Simulation summary

At the HSE06 + SOC level, hole transport in AlHg2CuTe4 (Pmn21) shows a thermoelectric power (TEP) at 300 K with doping of 1e+18 per cubic centimetre of 371 uV/K, a thermoelectric power (TEP) at 300 K with doping of 1e+20 per cubic centimetre of 99 uV/K and a thermoelectric power (TEP) at 300 K with doping of 1e+21 per cubic centimetre of 23 uV/K.
At the r²SCAN + SOC level, mobile electrons in TlLu3C (Pm-3m) (remark: The undoped crystal's own electrons and holes change the coefficient by 10 μV/K or more up to 10²⁰ per cm³ at 300 K, up to 10²⁰ at 600 K and up to 10²¹ at 900 K, and the second set's often at heavier doping and lower temperature too. Those values hang on the overlap, and on giving electrons and holes the same relaxation time. r2SCAN can close a real gap. HSE06 gives these bands no gap) shows a thermoelectric power (TEP) at 900 K with doping of 1e+18 per cubic centimetre of -37 uV/K, a thermoelectric power (TEP) at 900 K with doping of 1e+19 per cubic centimetre of -39 uV/K, a thermoelectric power (TEP) at 900 K with doping of 1e+20 per cubic centimetre of -59 uV/K and a thermoelectric power (TEP) at 900 K with doping of 1e+21 per cubic centimetre of -83 uV/K.
At the DFT (r2SCAN) level, LiCa4Ag3 (Pmm2) shows a mean Bader atomic volume of lithium of 4.3 Å³, a mean Bader atomic volume of calcium of 18.0 Å³ and a mean Bader atomic volume of silver of 46.3 Å³.
At the hybrid DFT (HSE06) level, I-42d CuAlTe2(110) on P-4m2 AlInAs2(100) [zincblende (110)] (remark: not checked against measurements) shows a hole barrier from CuAlTe2 into AlInAs2 of 0.19 eV and an electron barrier from AlInAs2 into CuAlTe2 of 0.89 eV.